When La₈Ge₃AsTe₄ (R-3m, no. 166) is calculated with r2SCAN+rVV10, the unit-cell volume (hexagonal axes, 48 atoms) is 1549 Å³.
We ran PET-MAD-S 1.6 (machine-learned potential) on Cd₆Hg₂SeSTe₆ (R3m, no. 160) and found that its unit-cell volume (hexagonal axes) is 1593 Å³, its number of atoms in the cell is 48 and its volume per atom is 33.18 Å³.
We ran AM05 on HfRh3 (Pm-3m) and found that its unit-cell volume is 58.68 Å³ and its number of atoms in the cell is 4.
When Pd (Fm-3m) is calculated with GFN1-xTB (tight binding), the unit-cell volume (4 atoms) is 63.37 Å³.
We ran PBEsol on PdAu₂In (P3m1, no. 156) and found that its unit-cell volume (4 atoms) is 70.09 Å³ and its volume per atom is 17.52 Å³.
We ran r2SCAN+SOC on BaCuSn₂ (R-3m, no. 166) and found that its unit-cell volume (hexagonal axes, Z = 3) is 336.4 Å³.
We ran r2SCAN+rVV10 on Cs₂Fe₅O₉ (P-3m1, no. 164) and found that its unit-cell volume (16 atoms) is 219.0 Å³.
We ran r2SCAN on CoNi₂Ir (I-4m2, no. 119) and found that its unit-cell volume (Z = 2) is 94.16 Å³.
When InBNP (Cm, no. 8) is calculated with r2SCAN, the unit-cell volume is 253.4 Å³, the number of atoms in the cell is 16 and the volume per atom is 15.84 Å³.
When Mg₃SiPN₅ (P2₁, no. 4) is calculated with r2SCAN+rVV10, the unit-cell volume is 427.6 Å³ and the number of formula units Z is 4.
When FrInO₂ (I-42d, no. 122) is calculated with r2SCAN+rVV10, the unit-cell volume (Z = 4) is 341.9 Å³ and the volume per atom is 21.37 Å³.
When ZrNi₂In₃ (P6/mmm, no. 191) is calculated with r2SCAN, the unit-cell volume is 110.5 Å³ and the number of atoms in the cell is 6.
When Rh₃Pd (P4/mmm, no. 123) is calculated with PET-OMat-S (machine-learned potential), the unit-cell volume is 57.40 Å³, the number of formula units Z is 1 and the volume per atom is 14.35 Å³.
We ran r2SCAN+rVV10 on K2HgAuCl6 (C2/m) and found that its unit-cell volume is 555.4 Å³ and its number of formula units Z is 2.
When MgHgZn₂Te₄ (I-42m, no. 121) is calculated with HSE06, the unit-cell volume is 506.3 Å³ and the number of formula units Z is 2.
We ran PET-MAD-S 1.6 (machine-learned potential) on RhNbO4 (I41md) and found that its unit-cell volume (Z = 4) is 269.1 Å³.
When KZnP (P6₃/mmc, no. 194) is calculated with HSE06, the unit-cell volume (Z = 2) is 148.0 Å³ and the volume per atom is 24.66 Å³.
We ran PET-OMat-S (machine-learned potential) on Cu2GeSSe2 (Cmc21) and found that its unit-cell volume (Z = 4) is 504.8 Å³.
We ran r2SCAN+rVV10 on Al2SnO5 (C2/c) and found that its unit-cell volume is 352.3 Å³ and its number of atoms in the cell is 32.
We ran HSE06 on CsRb₂BiF₆ (R3, no. 146) and found that its unit-cell volume (hexagonal axes) is 709.7 Å³ and its number of atoms in the cell is 30.
When YBi3 (Pmm2) is calculated with r2SCAN+rVV10, the unit-cell volume is 131.2 Å³, the number of atoms in the cell is 4 and the volume per atom is 32.79 Å³.
We ran PBEsol on Ba₅Ga₂ (Ibam, no. 72) and found that its unit-cell volume is 1090 Å³ and its number of formula units Z is 4.
We ran SevenNet-l3i5 (machine-learned potential) on VNbCN (R-3m, no. 166) and found that its unit-cell volume (hexagonal axes, Z = 6) is 241.2 Å³ and its volume per atom is 10.05 Å³.
We ran HISS on ZnSiO₃ (R3c, no. 161) and found that its unit-cell volume (hexagonal axes) is 246.8 Å³ and its number of formula units Z is 6.